| Compound | Space group | Method | Result |
|---|---|---|---|
| BaCd2Sb2 | I4/mmm | HSEsol | volumetric mass density 6.72 g/cc; energy above the convex hull of competing phases 54 meV per atom |
| TlSnF3 | #160 | r2SCAN+rVV10 | volumetric mass density 6.38 g/cc; energy above the convex hull of competing phases 67 meV per atom; cohesive energy 3.89 eV per atom |